1. Ni2Al2O5 in C2/m, No. 12: DFT (r2SCAN) cell volume V (Z = 4) 335.2 Å³
2. WZ GaAs: PET-MAD-S 1.6 (machine-learned potential) unit cell volume 91.35 Å³, number of formula units Z 2, volume per atom 22.84 Å³
3. SnPbSi6C4Ge4 in Amm2, No. 38: MACE-MPA-0 (machine-learned potential) (remark: doubtful: it relaxed to a cell whose proportions differ from the given one's by over 8%) cell volume 545.2 Å³, number of formula units Z 2, volume per atom 17.04 Å³
4. PdBr2 in Pnnm: r2SCAN+rVV10 conventional cell volume (6 atoms) 163.1 Å³
5. CsNi3Sn5 in R-3m, No. 166: DFT (r2SCAN) unit cell volume (hexagonal axes, 27 atoms) 798.7 Å³
6. AgMgGe22O46 in P2/m: r2SCANh volume of the conventional unit cell (Z = 1) 670.6 Å³, volume per atom 9.580 Å³
7. NiCdAl4 in C2/m, No. 12: PET-OMat-S (machine-learned potential) volume of the unit cell (Z = 2) 216.7 Å³
8. NdSn2Sb2 in Fmmm: r2SCAN+rVV10 volume of the unit cell 1152 Å³, number of formula units Z 8
9. Ta2WTi in Fm-3m, No. 225: DFT-LDA volume of the unit cell 260.3 Å³, number of atoms in the cell 16, volume per atom 16.27 Å³
10. BaPd2Al2 in P4/nmm, No. 129: DFT (PBEsol) unit-cell volume (10 atoms) 207.5 Å³, volume per atom 20.75 Å³
11. NbCu in P4/mmm: r2SCAN+SOC conventional cell volume 29.56 Å³, number of formula units Z 1, volume per atom 14.78 Å³
12. ZrHfCN in I-4m2: PET-OMAD-S (machine-learned potential) unit cell volume 192.4 Å³, number of formula units Z 4, volume per atom 12.02 Å³
13. Ga2S3 in P21/c: DFT (r2SCAN) cell volume V 470.0 Å³, number of formula units Z 4
14. BiSb5Te6 in P3m1, No. 156: PBE+D3(BJ) unit cell volume 378.4 Å³, number of formula units Z 1
15. Ir3Ag2Cu2 in I4mm: DFT (r2SCAN) cell volume 201.6 Å³, number of formula units Z 2
16. AlAg in C2/m: DFT (PBE) volume of the unit cell (8 atoms) 135.9 Å³, volume per atom 16.99 Å³
17. Cu2PtV2O7 in Imma, No. 74: PBE+U unit cell volume 719.5 Å³, number of formula units Z 4
18. Mn2PtNi5 in P4/mmm, No. 123: DFT (r2SCAN) volume of the unit cell 95.18 Å³, number of atoms in the cell 8
19. Nb2WFe in P4/mmm, No. 123: DFT (r2SCAN) cell volume V 63.60 Å³, number of atoms in the cell 4, volume per atom 15.90 Å³
20. Ti6C5N in C2/m, No. 12: DFT (r2SCAN) unit-cell volume (Z = 2) 240.3 Å³
21. Pb3As4 in P-43m, No. 215: PET-OMat-S (machine-learned potential) unit cell volume (7 atoms) 217.1 Å³
22. CsNa2AsO4 in I-42m, No. 121: MACE-MPA-0+D3(BJ) (machine-learned potential) cell volume V 270.5 Å³, number of atoms in the cell 16, volume per atom 16.91 Å³
23. Ca2Pd2Ga in Immm: DFT (r2SCAN) conventional cell volume 215.0 Å³, number of atoms in the cell 10
24. Zn32O16TeS15 in I-4: r2SCANh unit cell volume 1967 Å³, number of formula units Z 2